Computed values

[DFT-PBEsol] IrSi2 (iridium silicide) [C2/m]: M_tot per f.u. = 0.00 μ_B
[r2SCAN+U] Mn3Br5 (manganese bromide) [Pm]: magnetic moment = 5.00 μB per formula unit
[DFT (r2SCAN)] intermetallic Zr3Ni2Zn [Fd-3m] (remark: the magnetic order is undecided): magnetic moment = 1.10 μB per formula unit
[PBE+U] F3Li2OV [P41] (remark: another spin order may be lower): net magnetic moment = 2.00 μB/formula unit
[r2SCAN+U] CoTeO4 [I41md]: magnetic moment = 0.00 μB per formula unit
[r2SCAN+rVV10] PbBi2Te4 [R3m]: total magnetic moment = 0.00 μB per formula unit
[DFT-PBE] intermetallic Pd4Al [I4/m]: net moment = 0.00 μB/formula unit
[PBEsol+SOC] Gd2AsN [P4/mmm] (remark: another spin order may be lower): total magnetic moment = 13.88 μB/formula unit
[r2SCAN+rVV10] CuZnBr3 (copper zinc bromide) [C222]: magnetic moment = 0.00 μB/formula unit
[DFT (r2SCAN)] intermetallic Mo8Fe [I4/mmm]: net magnetic moment = 0.00 μB/formula unit
[PBE+U] Tl2CoGaF7 (thallium cobalt gallium fluoride) [Imma]: total magnetic moment = 0.00 μB/formula unit
[DFT-PBE] Ta4VB5 (tantalum vanadium boride) [Cmcm]: total spin moment = 0.00 μB/formula unit
[rev-vdW-DF2] PF5 [P63/mmc]: total magnetic moment = 0.00 μB per formula unit
[HSE06+D3(BJ)] HfS3SeV [P3m1] (remark: another spin order may be lower): M_tot per f.u. = 1.11 μ_B
[DFT (r2SCAN)] La2GaSi (lanthanum gallium silicide) [Amm2]: total spin moment per formula unit = 1.01 μB
[hybrid DFT (HSE06)] intermetallic MnCoNi2 [I4/mmm]: net moment per formula unit = 6.72 μB
[DFT-PBE] SrFe3Sn6 [Cmcm] (remark: another spin order may be lower): total spin moment per formula unit = 3.38 μB
[hybrid DFT (HSE06)] PdPtFe6 [P-6m2] (remark: another spin order may be lower): magnetic moment = 19.57 μB per formula unit
[DFT (r2SCAN)] CuZn8Ta15N32 (copper zinc tantalum nitride) [P1]: net moment = 2.00 μB/formula unit
[DFT (r2SCAN)] intermetallic CoPd3 [P63/mmc]: net magnetisation = 3.2 μB per formula unit
[DFT (r2SCAN)] Ca2CoB10 [Pbam]: magnetic moment per formula unit = 0.00 μB
[DFT (r2SCAN)] VWCr3 [Cmcm]: magnetic moment per formula unit = 0.00 μB
[DFT-PBE] intermetallic SrCo4Pb2 [Fmmm]: magnetic moment = 0.00 μB per formula unit
[DFT-PBEsol] intermetallic Ac2CuGa [Fm-3m]: total spin moment per formula unit = 0.00 μB
[DFT-PBEsol] CsRbReO4 (cesium rubidium rhenium oxide) [I-4] (remark: other calculations of this phase find no net moment): total spin moment = 1.00 μB/formula unit
[AM05] B2 RuAl [Pm-3m]: total spin moment = 0.00 μB per formula unit
[DFT (r2SCAN)] Sc4ZrN2 (scandium zirconium nitride) [P21/m]: total spin moment = 0.00 μB per formula unit
[DFT (r2SCAN)] LiMgP (lithium magnesium phosphide) [P63mc]: magnetic moment = 0.00 μB/formula unit
[DFT (r2SCAN)] RbBaAs (rubidium barium arsenide) [P63/mmc]: net magnetic moment = 0.00 μB/formula unit
[DFT (r2SCAN)] Rh5Pb3 [Pbam]: magnetic moment = 0.00 μB/formula unit
[DFT (r2SCAN)] As6B7Ge6N7 [P-6]: total magnetic moment per formula unit = 0.00 μB
[DFT (r2SCAN)] ZrTa2C2 (zirconium tantalum carbide) [R-3m]: net magnetic moment = 0.00 μB per formula unit